Simulation summary

r²SCAN gives Na2W2O7 (disodium ditungstate) in I4/mmm a ρ_calc of 6.09 g/cc, a ΔE vs. competing phases of 154 meV/atom and a crystal binding energy relative to isolated atoms of 5.64 eV per atom.

r²SCAN predicts that Cu2Al3 in P-3m1 has a ρ_calc of 4.75 g/cc, a ΔE vs. competing phases of 30 meV/atom, a crystal binding energy relative to isolated atoms of 3.90 eV per atom and a D(E_F) of 0.19 per eV per atom.